amorphous ZrO2, interstitial H by HSE06 (remark: this method failed its lab check; a learned potential made the glass; the carrier often lies away from the defect) → standard deviation of the thermodynamic transition level ε(+1/0) with respect to the VBM, over sites 0.17 eV, standard deviation of the thermodynamic transition level ε(0/-1) with respect to the VBM, over sites 0.26 eV
Zr-Rh-Ga compound Zr₃RhGa₅ in #189 by r²SCAN → volume-specific absorption cross-section σ_abs/V of a small sphere in H₂O (400–700 nm) 9.9 μm²/μm³, volume-specific absorption cross-section σ_abs/V of a small sphere in H₂O (700–1350 nm) 3.9 μm²/μm³
Cs₂HfCl₄Br₂ in #12 by HSE06 → atomic volume 35 Å^3/atom
Ir2(SeO3)3 in P63/m by r²SCAN → density 5.12 g/cm^3, signed distance to the hull of all other phases (positive above) 112 meV per atom, cohesion energy 4.06 eV atom⁻¹
CsAgCuNbTe₄ in #40 by r2SCAN+rVV10 → atomic volume 34 Å^3/atom
scandium manganese germanide (ScMnGe) in #129, (001) surface, t_film = 6.7 Å by r²SCAN (remark: doubtful) → vacuum work function 2.9 eV
anti-CdI2-type Ag₂F by r²SCAN → absorptive part of the interband relative permittivity at 3 eV 4.9, absorptive part of the interband relative permittivity at 5 eV 3.1
Hf3TiAs2P2 in P3m1 by r²SCAN (remark: metallic, and in good metals electrons carry most of the heat) → bulk-to-shear modulus ratio 1.63, compressional wave velocity 5.31 km/s, S-wave velocity V_S 3.08 km/s, Debye velocity 3.42 km/s, Debye temperature 388 K, minimum lattice contribution to the thermal conductivity 0.93 W/mK
Ti-Ta-Re compound TiTa₆Re₅ in #123 by r2SCAN+rVV10 → γ (most stable face and termination) 3.17 J m-2, work function of the most stable termination of the lowest-energy surface 4.84 eV
Cr-Ru-Zn compound CrRuZn in #107 by r²SCAN → magnitude of the Ru quadrupole coupling constant 52.1 MHz, highest nuclear quadrupole resonance frequency of ruthenium 15.6 MHz, electric field gradient (EFG) V_zz at zinc nuclei -2.58 ×10²¹ V/m², EFG asymmetry (Zn) 0.00, magnitude of the Zn quadrupole coupling constant 7.62 MHz, highest nuclear quadrupole resonance frequency of zinc 2.29 MHz
film of MoO₃ (100) on CaGeN₂ (001), coincidence cell 2 by r2SCAN+rVV10 → work of separation 0.742 J m-2, closest atomic contact across the interface 2.38 Å, interface dipole potential step ΔV 1.95 eV
Nd6IrO12 in R-3 by r²SCAN (remark: 4f moments left out) → largest atomic magnetic moment 1.23 Bohr magnetons, spontaneous magnetization 0.00 T
α-GaPO₄ by r²SCAN → average Ga Bader charge 2.08 e, average P Bader charge 3.91 e, average O Bader charge -1.50 e
calcium oxide (CaO₃) in #41, at T = 300 K by r²SCAN → cubic anharmonic force as a percentage of the harmonic force at classical thermal displacements 20
V4FeRu5 in P4/mmm by r²SCAN → elastic constant C11 374 GPa, elastic constant C12 191 GPa, elastic constant C13 179 GPa, elastic constant C33 372 GPa, elastic constant C44 105 GPa, elastic constant C66 114 GPa
Ca₂I₃Br in #164 by r2SCAN+rVV10 shifted to the HSE06 gap → threshold energy for direct absorption of 1 per micrometer 5.04 eV, calculated absorption edge offset above E_g 0.23 eV, threshold energy for direct absorption of 10 per micrometer 5.48 eV, direct absorption coefficient at 589 nm 0.00 per μm, theoretical maximum power conversion efficiency of a 0.5 μm thick solar cell from direct absorption 0.0 %
TaTiSn2C4 in P3m1 by optPBE-vdW → D(E) averaged from about 0.2 eV below to about 0.2 eV above E_F 0.233 states/eV per atom
tantalum zinc nitride (Ta₃ZnN) in #63 by r²SCAN → formation energy -0.6 eV atom⁻¹
SnCO₂Cl in #12 by LDA (remark: doubtful) → m_e* 4.27 m₀
ZnSnP2O7 in P-1 by r²SCAN → occupation n_3p per P atom 1.1, DOS-weighted average of E − E_VBM over occupied P 3p states -6.50 eV, occupation n_2p per O atom 5.1, DOS-weighted average of E − E_VBM over occupied O 2p states -4.19 eV
Mg3NiO4 in Pm-3m by GW (G₀W₀@r2SCAN) → calculated smallest direct gap 4.51 eV, calculated band gap including spin-orbit coupling 4.50 eV, VBM quasiparticle weight Z 0.67, QP renormalization factor Z_CBM 0.66
calcium palladium arsenide (Ca₂Pd₆As₃) in #189 by rev-vdW-DF2 (remark: doubtful: it includes the strain energy of another functional's geometry) → formation energy -0.7 eV atom⁻¹
Ni-Pd-Pt-In compound NiPdPtIn in #216 by r²SCAN → occupation n_5s per In atom 1.1, centroid of the occupied In 5s PDOS (E_F = 0) -6.74 eV, occupation n_5p per In atom 2.2, centroid of the occupied In 5p PDOS (E_F = 0) -4.06 eV
hafnium ruthenium carbide (HfRuC) in #189 by r²SCAN → atomic volume 12 Å^3/atom
magnesium zinc sulfide (MgZnS₂) in #160 by r²SCAN → ab-plane effective electron mass 0.21 m₀, m_e* along c 0.29 m₀
Bi₂InS₄Cl in #12 by r2SCAN+rVV10 → elastic constant C44 26.8 GPa, elastic constant C55 24.7 GPa, elastic constant C66 40.0 GPa, elastic constant C15 11.1 GPa, elastic constant C25 9.3 GPa, elastic constant C35 24.6 GPa
Rh₂(SO₄)₃ in #148 by r²SCAN → m_e* 5.80 m₀
ThOTe (001)/tetragonal HfO₂ (001) stack by r2SCAN+rVV10 with HSE06 band edges → VBO (film relative to the substrate) 3.78 eV, CBO (film relative to the substrate) -1.99 eV
Ba-Pt-Al compound BaPtAl₃ in #107, (110) surface by r²SCAN → vacuum work function 3.2 eV
La-Ta-Ir compound La₂TaIr₃ in #166 by r²SCAN → calculated band gap including spin-orbit coupling 0.00 eV
C₁₅H₁₅NO₈ in #2, vacant N site, in equilibrium with the host's decomposition products by r2SCAN+rVV10 with HSE06 band edges → formation energy with the Fermi level at midgap 0.63 eV
Cs₂H₂SiP₄O₁₄ in #2, (100) surface, HO₂ termination above O, CsO₃, Cs, 2 P, P, P and 4 O, from the bulk band edges by r²SCAN → surface electron affinity 1.3 eV